With an optimally tuned hybrid with spin-orbit coupling, we obtain for Zn9B2N8 [P213] a calculated band gap of 1.8 eV.
Calculations on Be3ZnSeTe3 [Pm] (+1% (100) biaxial strain) with hybrid DFT (HSE06) yield a calculated band gap of 2.3 eV.
Calculations on LaV2Si2C [P4/mmm] with DFT (r2SCAN) yield a calculated band gap of 0.0 eV.
Calculations on NaS2 [I-42d] with hybrid DFT (HSE06) yield a calculated band gap of 3.1 eV.